First-principles data

cubic AlGa₇Sb₈ (F4̄3m, cubic), holes | HSE06 + spin-orbit coupling | thermoelectric power at 600 K and a carrier density of 1e+18 cm⁻³: 488 uV/K | thermoelectric power at 600 K and a carrier density of 1e+19 cm⁻³: 294 uV/K | thermoelectric power at 600 K and a carrier density of 1e+20 cm⁻³: 128 uV/K
tetragonal Ag₅Cu (P4/mmm, tetragonal) | r2SCAN | volume-normalised absorption cross-section of a small spherical particle in water over 400–700 nm: 44 μm²/μm³ | volume-normalised absorption cross-section of a small spherical particle in water over 700–1350 nm: 0.44 μm²/μm³
monoclinic Cu₂Pd₂Sn (C2/m, monoclinic), (110) surface plane, film thickness 10.1 Å | r²SCAN+SOC (remark: doubtful) | N(E) within ~0.2 eV of EF: 0.405 states/eV per atom
triclinic C₈H₁₀Br₃NO₈Pb (P1̄, triclinic) | r²SCAN+rVV10 | Br 4p orbital occupancy per atom: 5.0 | VBM-referenced center of mass of the occupied Br 4p partial DOS: -3.17 eV
orthorhombic BaNiSn₃ (Pmn2₁, orthorhombic) | r2SCAN | Im ε_inter at ħω = 0.5 eV: 70 | Im ε_inter at ħω = 0.75 eV: 53 | Im ε_inter at ħω = 1 eV: 46 | Im ε_inter at ħω = 1.25 eV: 42 | Im ε_inter at ħω = 1.5 eV: 34 | Im ε_inter at ħω = 2 eV: 20
orthorhombic As₃TiV₂ (Pmc2₁, orthorhombic) | r2SCAN | maximum sphere-projected spin moment: 1.49 Bohr magnetons | relative energy of the lowest-lying non-altermagnetic spin structure (lowest altermagnet taken as zero): -33 meV per magnetic atom
hexagonal Pt₃Y₇ (P6₃mc, hexagonal), neutral yttrium vacancy defect (Vac(Y)) (site 3 of 3), supercell size: 40 atoms | r2SCAN | N(E) within ~0.4 eV of EF: 1.181 states/eV per atom
cubic InNb₆Si (Pm3̄, cubic) | r2SCAN | magnetic moment: 0.00 Bohr magnetons per atom
triclinic FeVO₄·H₂O (P1̄, triclinic), (11̄0) surface plane, H (out of H2O) termination above OH (out of H2O) and O | r²SCAN+U | perpendicular relaxation of the outermost hydrogen atoms away from the slab's central plane: -0.02 Å
monoclinic HfSSb (C2/m, monoclinic) | r2SCAN | E_f: -1.06 eV per atom
amorphous Ga2O3, P on Ga's site, mean over sites | r2SCAN (remark: the same calculation in HSE06 failed its lab check; a learned potential made the glass; only 2 of 6 sites gave a value) | (1+/2+) defect level above the top of the valence band: 2.91 eV | (0/1+) defect level above the top of the valence band: 1.58 eV
Er3NiSi3 (C2/m) | r2SCAN | reflectivity (450 nm): 42 % | reflectivity (550 nm): 44 % | reflectivity (633 nm): 42 % | reflectivity (650 nm): 43 %
monoclinic MgO₈Zn₇ (Cm, monoclinic), evaluated at temperature T = 300 K | r2SCAN | lattice thermal conductivity κL in the a direction: 28 W/m-K | lattice thermal conductivity along the b axis: 26 W/m-K | lattice thermal conductivity along [001]: 28 W/m-K
triclinic AuCl₄Pt (P1̄, triclinic) | HSE06 | theoretical lowest direct bandgap: 1.49 eV | theoretical fundamental gap including spin–orbit effects: 1.33 eV
orthorhombic magnesium metaborate (MgB₂O₄) (Pbcn, orthorhombic), evaluated at temperature T = 600 K | r2SCAN | phonon frequency below which 50% of the heat is carried for a grain size of 100 nm: 348 cm-1 | phonon frequency below which 90% of the heat is carried for a grain size of 100 nm: 930 cm-1
Pr2Cu2O5 (Pbam) | r²SCAN+U | largest sphere-integrated spin magnetic moment (4f moments omitted): 0.60 Bohr magnetons | relative energy of the lowest-lying non-altermagnetic spin structure (lowest altermagnet taken as zero): -123 meV per magnetic atom
germanium-antimony-sulfur glass (28 at.% Ge, 22 at.% Sb and 50 at.% S) | r²SCAN+rVV10 (remark: a learned potential made the glass) | mass density: 3.993 g/cm³ | modulus of elasticity in tension: 28.1 GPa | average coordination number: 2.80 | mean nearest-neighbour bond distance: 2.433 Å | formation energy relative to the pure elements: -0.161 eV per atom
monoclinic Ca₃PSb (C2/m, monoclinic) | r²SCAN+rVV10 | E_f: -1.23 eV per atom
triclinic Cu₅Mn₂O₁₀ (P1̄, triclinic) | r²SCAN+U | modulus of rigidity (G): 37.9 GPa | modulus of elasticity in tension: 95.9 GPa | Poisson ratio: 0.26 | ρ: 4.94 g/cm³ | B: 60.7 GPa | universal anisotropy: 1.5
monoclinic InS₄Sb (P2/m, monoclinic) | HSE06 + spin-orbit coupling | undoped Seebeck coefficient at 600 K in the density-of-states scattering model: -539 uV/K | undoped Seebeck coefficient at 900 K in the density-of-states scattering model: -479 uV/K
monoclinic In₂S₇Sn₃ (P2₁/m, monoclinic), electrons | HSE06 + spin-orbit coupling | thermoelectric power at 900 K and a carrier density of 1e+18 cm⁻³: -572 uV/K | thermoelectric power at 900 K and a carrier density of 1e+19 cm⁻³: -475 uV/K | thermoelectric power at 900 K and a carrier density of 1e+20 cm⁻³: -281 uV/K | thermoelectric power at 900 K and a carrier density of 1e+21 cm⁻³: -100 uV/K
cobaltkieserite (CoSO₄·H₂O) | r²SCAN+U | C44: 27.8 GPa | C55: 40.4 GPa | C66: 28.3 GPa | C15: -28.9 GPa | C25: -6.5 GPa | C35: -6.4 GPa
ferroelectric LiTaO3 (R3c) | HSE06 | theoretical lowest direct bandgap: 5.45 eV | theoretical fundamental gap including spin–orbit effects: 5.31 eV | theoretical lowest direct energy gap with spin–orbit effects: 5.33 eV [experiment: smallest direct gap = 4.9 eV (298 K), band gap = 4.7 eV]
hexagonal germanium monosulfide (GeS) (P6₃mc, hexagonal) | HSE06+D3 | E_f: -0.17 eV per atom [experiment: GeS (Pnma): formation enthalpy = -69 kJ/mol (298 K)]
rhombohedral Am₆O₁₂Te (R3̄, rhombohedral) | r2SCAN | shortest Te–O bond length: 1.96 Å | shortest Am–O bond length: 2.24 Å
orthorhombic Bi₅K₆Zn (Pmmn, orthorhombic), (010) surface plane, K termination above Bi | r²SCAN+rVV10 | perpendicular relaxation of the outermost potassium atoms away from the slab's central plane: -0.38 Å
CuMoO4-III (P-1) | HSE06 | largest absolute integrated magnetization in any Cu atomic sphere: 0.76 Bohr magnetons
trigonal O₆SSiSr (P312, trigonal) | HSE06 | theoretical minimum direct energy gap: 6.558 eV
cubic TiN (100)/cubic Rb₂Te (111) contact, fit 2 | r²SCAN+rVV10 with HSE06 band edges (remark: this method failed a lab check: a barrier's change between two metals on one substrate) | φBn: 0.313 eV | φBp: 2.21 eV
Ra3In2O5Cl2 (I4/mmm), at 300 K | r2SCAN | percentage ratio of third-order to harmonic forces under classical thermal sampling: 18 | percentage share of four-phonon interactions in the scattering of heat-conducting phonons: 13 | coherence contribution to lattice thermal conductivity in percent: 10
triclinic Bi₂O₅S (P1, triclinic) | r²SCAN shifted to the HSE06 gap | principal refractive index at 589 nm (axis inclined 46° to c): 2.21 | real part of the refractive index at 589 nm with the electric field 34° off the b axis: 2.31 | refractive index for 589 nm light polarised at an angle of 45° to the a-axis: 2.36
α-phosphorus sesquisulfide (Pnma, orthorhombic) | BLYP (remark: it relaxed far from the starting structure) | E_f: -0.20 eV per atom [experiment: formation enthalpy = -154.4 kJ/mol (orthorhombic, 298 K)]